Task: estimate the r2SCAN+U and HSE06 result for V4CoNiO12 (P1).
Answer: optical permittivity ε_opt 4.09, lattice contribution to the static dielectric constant 4.60, refractive index n 2.02, optical anisotropy Δn 0.082, normal-incidence reflectivity from ε_∞ 0.115 and optical polarizability 28.9 Å³ per formula unit